Computed values

crystal	symmetry	case	method	remark	result
monoclinic Ag-Al compound Ag₄Al	C2/m	-	PBEsol	-	lowest optical phonon at the zone centre (negative if imaginary) 83.67 cm⁻¹; electron-phonon coupling constant λ 0.299; electrons' mean free path at 300 K 18.44 nm
Ba2HfTe2S2	I4/mmm	at 300 K	r²SCAN+rVV10	-	cubic forces at classical thermal displacements percent of harmonic 18; four phonon percent of heat carrying phonons scattering 11; tunnelling percent of conductivity 5
hexagonal LiSr₂AgAs₂ (lithium strontium silver arsenide)	P6̄m2	-	PBEsol	-	lowest optical phonon at the zone centre (negative if imaginary) 50.76 cm⁻¹
triclinic Cr₃Ti(PO₄)₆	P1	-	r²SCAN+U	-	elastic constant (C24) 5.9 GPa; elastic constant (C25) -6.6 GPa; elastic constant (C26) -1.5 GPa; elastic constant (C34) 2.9 GPa; elastic constant (C35) -2.4 GPa; elastic constant (C36) 2.2 GPa
Rb3Nd2PmS6	C2/m	-	r²SCAN+rVV10 shifted to the HSE06 gap	-	refractive index at 589 nm (perpendicular to the ab plane) 2.18; refractive index at 589 nm (along a) 2.31; refractive index at 589 nm (along b) 2.31
monoclinic CuNpSe₂ (copper neptunium selenide)	P2₁/c	-	r²SCAN	-	formation energy -1.29 eV/atom
monoclinic AgCuGa₂Te₂Se₂	C2	-	r²SCAN+rVV10	-	lattice thermal conductivity along a at 300 K by the Boltzmann equation in r2SCAN 2.20 W/(m K); lattice thermal conductivity along b at 300 K by the Boltzmann equation in r2SCAN 1.92 W/(m K); lattice thermal conductivity along c at 300 K by the Boltzmann equation in r2SCAN 2.30 W/(m K); free path beyond which half of the heat is carried at 300 K by the Boltzmann equation in r2SCAN 61.5 nm; mean lattice thermal conductivity with one isotope of each element at 300 K by the Boltzmann equation in r2SCAN 2.22 W/(m K); share of the heat-carrying phonons' scattering that is by four-phonon collisions at 300 K by the Boltzmann equation in r2SCAN 19.9 %
monoclinic SrCaAu₂Sb₂ (strontium calcium gold antimonide)	Cm	-	r²SCAN	-	density 7.694 g/cm³; mean distance to the nearest neighbour 2.933 Å; mean distance from Sr to its 12 nearest neighbours 3.484 Å; mean distance from Ca to its 12 nearest neighbours 3.470 Å
hexagonal Sc-Hf-Zn compound ScHf₂Zn₆	P6/mmm	-	r²SCAN	-	permittivity at 633 nm (ε1) -3.1; permittivity at 633 nm (ε2) 14
orthorhombic Ba-Sr-Ag compound Ba₅SrAg₂	Immm	-	r²SCAN	-	resistivity times mean free path along worst axis 54.7 ×10⁻¹⁶ Ω m²
monoclinic Zr₂TiPd₄As₄ (zirconium titanium palladium arsenide)	Pm	-	r²SCAN + SOC	The undoped crystal's own electrons and holes change the coefficient by 10 μV/K or more up to 10²⁰ per cm³ at 300 K, up to 10²¹ at 600 K and up to 10²¹ at 900 K, and the second set's often at heavier doping and lower temperature too. Those values, of which some even have their sign reversed, hang on the overlap, and on giving electrons and holes the same relaxation time. r2SCAN can close a real gap. HSE06 gives these bands no gap	undoped conductivity over relaxation time (best conducting, 300 K) 33 ×10¹⁸ per Ω m s; undoped conductivity over relaxation time (best conducting, 600 K) 35 ×10¹⁸ per Ω m s; undoped conductivity over relaxation time (best conducting, 900 K) 37 ×10¹⁸ per Ω m s; undoped conductivity over relaxation time (second, 300 K) 22 ×10¹⁸ per Ω m s; undoped conductivity over relaxation time (second, 600 K) 25 ×10¹⁸ per Ω m s; undoped conductivity over relaxation time (second, 900 K) 30 ×10¹⁸ per Ω m s
BeZnTe2	Pna21	-	PBEsol	-	lowest optical phonon at the zone centre (negative if imaginary) 49.90 cm⁻¹
tetragonal Ca-Pt-Ga-Al compound CaPt₂GaAl	I4̄m2	-	r²SCAN	-	field gradient Vzz (Ca) 2.96 ×10²¹ V/m²; field gradient's asymmetry (Ca) 0.00; quadrupole coupling size (Ca) 2.92 MHz; highest NQR line (Ca) 0.625 MHz; field gradient Vzz (Al) -0.51 ×10²¹ V/m²; field gradient's asymmetry (Al) 0.00
cubic Ti-Ta-Nb compound TiTa₂Nb	F4̄3m	-	r²SCAN	-	states at the Fermi level per eV per atom of its element (Ti 3d) 1.43; states at the Fermi level per eV per atom of its element (Ta 5d) 1.08; states at the Fermi level per eV per atom of its element (Nb 4d) 1.14
cubic Rh-Ga compound Rh₇Ga	Fm3̄m	-	r²SCAN	-	states at the Fermi level per eV per atom of its element (Rh 4d) 0.96; states at the Fermi level per eV per atom of its element (Ga 4s) 0.13; states at the Fermi level per eV per atom of its element (Ga 4p) 0.10
hexagonal Rh₂SbTe₂	P6₃/mmc	-	r²SCAN+rVV10	-	plasma frequency 4.33 eV; rms Fermi velocity 6.34 ×10⁵ m/s; resistivity times mean free path 17.1 ×10⁻¹⁶ Ω m²; lowest plasma frequency 3.20 eV; highest plasma frequency 4.80 eV; resistivity times mean free path along best axis 13.8 ×10⁻¹⁶ Ω m²
Y2MgRhO6	R3	-	r²SCAN	-	electron effective mass 5.80 m_e
monoclinic ZnWO₄ (zinc tungsten oxide)	C2/c	holes	HSE06 + SOC	-	Seebeck coefficient at 900 K (doping 1e+18 per cm³) 785 μV/K; Seebeck coefficient at 900 K (doping 1e+19 per cm³) 587 μV/K; Seebeck coefficient at 900 K (doping 1e+20 per cm³) 389 μV/K; Seebeck coefficient at 900 K (doping 1e+21 per cm³) 201 μV/K
orthorhombic Y-Ru-Ga compound Y₂Ru₂Ga	Immm	-	r²SCAN	-	permittivity at 633 nm (ε1) 2.5; permittivity at 633 nm (ε2) 16
ZnGaAsS	R3m	-	Boltzmann equation in r²SCAN	-	share of the lattice thermal conductivity that is tunnelling between modes at 300 K by the Boltzmann equation in r2SCAN 0.54 %; ratio of the best direction's lattice thermal conductivity to the worst's at 300 K by the Boltzmann equation in r2SCAN 1.02; lattice thermal conductivity in its worst direction at 300 K by the Boltzmann equation in r2SCAN 20.00 W/(m K); mean width of the phonons, as a share of their frequency, at 300 K by the Boltzmann equation in r2SCAN 1.42 %; mean lattice thermal conductivity in r2SCAN at 300 K 20.3 W/(m K)
laurionite-type Pb(OH)I	-	N substitutional on O	r²SCAN with HSE06 band edges	-	zero phonon line (electron capture at charge 0) 2.79 eV; relaxation energy (electron capture at charge 0) 0.62 eV; mean phonon energy (electron capture at charge 0) 32 meV; lower bound on the Huang Rhys factor (electron capture at charge 0) 19.5; classical barrier to nonradiative capture (electron capture at charge 0) 1.90 eV; emission peak if radiative (electron capture at charge 0) 2.17 eV
tetragonal CuPN₂	I4̄2d	-1.6% biaxial strain in the (110) plane	r²SCAN	-	static dielectric constant 10.2
tetragonal NdZnSbO	P4/nmm	at 300 K	r²SCAN	-	median speed (heat carriers along the worst direction) 1.7 km/s; median lifetime (heat carriers along the worst direction) 32 ps
Sc6Bi2SbS3	C2/m	-0.8% uniaxial strain along [010]	MACE-MPA-0 (machine-learned potential)	-	lowest optical phonon at the zone centre (negative if imaginary) 66.11 cm⁻¹
ScFeBC	P4/nmm	-	r²SCAN	-	log moment slope with log volume 1.20; hydrostatic bulk modulus 165 GPa
cubic CaCu₃Cr₂Sb₂O₁₂	Pn3̄	-	r²SCAN+U	-	bulk modulus 210 GPa
hexagonal Pd-Cu-Ag compound Pd₃Cu₃Ag	P6₃/m	-	r²SCAN	-	interband ε2 (0.5 eV) 63; interband ε2 (0.75 eV) 46; interband ε2 (1 eV) 31; interband ε2 (1.25 eV) 29; interband ε2 (1.5 eV) 24; interband ε2 (2 eV) 18
Cu(111) on top of SrMg₂Sb₂(101̄1)	-	-	r²SCAN+rVV10	-	shortest distance across 2.49 Å; interface dipole 1.70 eV
Mg4Ni2GaAl	P-6m2	-	r²SCAN	-	shear modulus 46.8 GPa; Young's modulus 117 GPa; Poisson ratio 0.24; density 3.90 g/cm³; hydrostatic bulk modulus 73.4 GPa; universal anisotropy index 0.31
cubic Y₄Te₃ (yttrium telluride)	I4̄3d	-	r²SCAN+rVV10	-	absorption of a small sphere in water (400 to 700 nm) 28 μm²/μm³; absorption of a small sphere in water (700 to 1350 nm) 6.4 μm²/μm³
rhombohedral Au₃AlO₂ (gold aluminum oxide)	R3̄m	-	r²SCAN	-	formation energy -1.35 eV/atom
tetragonal Ti-Ir-Zn-Sn compound TiIr₄Zn₂Sn	P4/mmm	-	r²SCAN	-	unscreened plasma energy of free electrons 3.80 eV; least unscreened plasma energy over polarisations 3.34 eV; lowest plasmon 18.98 eV; sunlight absorbed by an opaque piece 47 %; daylight through a 10 nm film 17 %; width of hyperbolic range 0.00 eV